Calculated properties

Pr12N7F2 in C2/m, (001) surface | the study of adsorption in BEEF-vdW (on RPBE's structures) | Bayesian error estimate σ for the adsorption energy of nitrogen (BEEF-vdW) 0.35 eV